{"formula": "monoclinic HfZr₄Se₁₀", "sg": "C2/m, monoclinic", "case": "sheet, 1 ML", "xc": "HSE06+D3", "calculated band gap [eV]": 1.2}
{"formula": "monoclinic Na₃DyY₂S₆", "sg": "C2/m, monoclinic", "xc": "HSE", "remark": "4f levels left out", "calculated smallest valence-to-conduction band separation at the same k-point [eV]": 3.61}
{"formula": "orthorhombic TiGeO₄", "sg": "Cmmm, orthorhombic", "case": "Hᵢ defect", "xc": "r2SCAN with HSE06 band edges", "remark": "further charges may be stable", "donor level (+/0) above Ev [eV]": 2.79, "donor level (+/0) below Ec [eV]": 0.11}
{"formula": "cubic GeSi₇(310) surface", "sg": "P-43m, cubic", "xc": "r²SCAN", "surface energy per unit area [J/m2]": 1.5}
{"formula": "UZr2TaC4", "sg": "R3m", "xc": "r²SCAN", "ρ_calc [g/cm3]": 10.33, "signed distance to the hull of all other phases (positive above) [meV/atom]": 31, "cohesive energy [eV atom⁻¹]": 7.68, "Fermi-level density of states [per eV per atom]": 0.43}
{"formula": "orthorhombic Cs₂MnSnTe₄(010) surface", "sg": "Fddd, orthorhombic", "case": "top layer 2 Te, then Cs₂MnSn", "xc": "r2SCAN+rVV10", "energy of occupied surface states above the valence band maximum [eV]": 0.34, "directionally averaged tensile surface stress [N/m]": -0.2}
{"formula": "Ti2Ta2C3", "sg": "C2/m", "xc": "r²SCAN", "main component Vzz of the EFG tensor at Ti [×10²¹ V/m²]": -4.58, "asymmetry parameter of the electric field gradient at Ti": 0.47, "magnitude of e²qQ/h at the Ti site [MHz]": 27.3, "highest NQR transition frequency for Ti [MHz]": 5.72, "main component Vzz of the EFG tensor at Ta [×10²¹ V/m²]": 17.7, "asymmetry parameter of the electric field gradient at Ta": 0.14}
{"formula": "Y2Fe2In", "sg": "Cmmm", "case": "+1.6% biaxial strain in the (010) plane", "xc": "r²SCAN", "mean atomic volume [Å³/atom]": 21}
{"formula": "rhombohedral Sc₈Ge₃BiTe₄", "sg": "R-3m, rhombohedral", "xc": "r²SCAN", "Sc 3d electron count per atom (filled states)": 1.8, "centroid of the occupied Sc 3d PDOS (EF = 0) [eV]": -2.42, "Ge 4s electron count per atom (filled states)": 1.5, "centroid of the occupied Ge 4s PDOS (EF = 0) [eV]": -8.45, "Ge 4p electron count per atom (filled states)": 3.5, "centroid of the occupied Ge 4p PDOS (EF = 0) [eV]": -1.99}
{"formula": "tetragonal Rh₂Ni₄In₂BC", "sg": "I4/mmm, tetragonal", "xc": "r2SCAN+rVV10", "formation energy from the elements [eV atom⁻¹]": -0.2}
{"formula": "tetragonal Ag₅AuCu₂", "sg": "I4/mmm, tetragonal", "xc": "EAM (force field)", "remark": "without LO-TO splitting", "maximum zone-center phonon frequency (no LO-TO splitting) [cm-1]": 204}
{"formula": "hexagonal Ba₃Pt₂InO₉", "sg": "P6₃/mmc, hexagonal", "xc": "r²SCAN", "plasma frequency [eV]": 0.86, "√⟨v_F²⟩ [×10⁵ m/s]": 0.85, "figure of merit ρ0λ [×10⁻¹⁶ Ω m²]": 62.4, "minimum plasma energy ħω_p [eV]": 0.64, "maximum Drude plasma frequency [eV]": 1.17, "ρλ along the most favorable axis [×10⁻¹⁶ Ω m²]": 37.8}
{"formula": "trigonal CoSn₄", "sg": "P3₁21, trigonal", "xc": "r²SCAN", "average volume of cobalt atoms by Bader partitioning [Å^3]": 15.0, "average volume of tin atoms by Bader partitioning [Å^3]": 24.0}
{"formula": "trigonal MgBe₈C₃N₂", "sg": "P-3m1, trigonal", "xc": "HSE", "calculated smallest valence-to-conduction band separation at the same k-point [eV]": 4.69}
{"formula": "monoclinic Ti₄Ni₂Ga₅", "sg": "P2/m, monoclinic", "xc": "r²SCAN", "N(EF) [per eV per atom]": 0.43}
{"formula": "tetragonal SrLaRu₂Sn₂", "sg": "P4mm, tetragonal", "xc": "DFT-LDA", "formation energy from the elements [eV atom⁻¹]": -0.4}
{"formula": "rhombohedral Y₂AsTe", "sg": "R-3m, rhombohedral", "case": "at the lattice parameters of Sc₂AsTe", "xc": "r²SCAN", "lowest zone-centre optic mode frequency (negative when imaginary) [cm-1]": 162.1}
{"formula": "hexagonal Ca₂Cu₂PAs", "sg": "P-6m2, hexagonal", "case": "+1.6% strain applied along the [1-100] axis", "xc": "MACE-MPA-0 (machine-learned potential)", "remark": "without LO-TO splitting", "maximum zone-center phonon frequency (no LO-TO splitting) [cm-1]": 243}
{"formula": "rhombohedral strontium nitride bromide (Sr₂NBr)", "sg": "R-3m, rhombohedral", "xc": "r²SCAN", "high-frequency dielectric constant ε∞": 4.54, "ionic permittivity": 9.03, "refraction index": 2.13, "birefringence Δn": 0.051, "reflectance in the transparent region below the gap": 0.130, "αel [Å³ per formula unit]": 12.7}
{"formula": "Pd3PbSnGe", "sg": "Pnma", "xc": "r²SCAN", "magnetization M [μB/atom]": 0.0}
{"formula": "tetragonal W₂Rh", "sg": "I4/mmm, tetragonal", "xc": "r²SCAN", "density of states at the Fermi level with spin-orbit coupling [per eV per atom]": 0.36, "SOC-corrected cohesive energy [eV atom⁻¹]": 6.83}
{"formula": "Sc4Ir2Au", "sg": "R-3m", "xc": "r²SCAN", "worst-axis ρ0λ [×10⁻¹⁶ Ω m²]": 18.3}
{"formula": "Nb5Ni4As4", "sg": "I4/m", "xc": "r²SCAN", "average volume of niobium atoms by Bader partitioning [Å^3]": 14.9, "average volume of nickel atoms by Bader partitioning [Å^3]": 11.5, "average volume of arsenic atoms by Bader partitioning [Å^3]": 16.9}
{"formula": "tetragonal LaSnSe", "sg": "P4/nmm, tetragonal", "xc": "r2SCAN+rVV10", "wavelength of the reflectance dip [nm]": 570, "dip reflectance [%]": 30}